Computed values

Within Boltzmann equation in r²SCAN+U, beta-UNiO₄ (remark: without scattering by spins) is found to have a lattice thermal conductivity anisotropy κ_max/κ_min at 300 K (r2SCAN+U, BTE) of 1.24, a lattice thermal conductivity along the least conductive direction at 300 K (BTE, r2SCAN+U) of 5.84 W m-1 K-1 and a r2SCAN+U BTE lattice thermal conductivity κ_lat at 300 K, averaged over x, y and z of 6.77 W m-1 K-1.
nickel orthogermanate (Ni₂GeO₄) in Fd3̄m was studied in Boltzmann equation in r²SCAN+U (remark: without scattering by spins), where its lattice thermal conductivity anisotropy κ_max/κ_min at 300 K (r2SCAN+U, BTE) equals 1.00, its lattice thermal conductivity along the least conductive direction at 300 K (BTE, r2SCAN+U) equals 35.75 W m-1 K-1 and its average lattice thermal conductivity at 300 K (r2SCAN+U) equals 35.8 W m-1 K-1.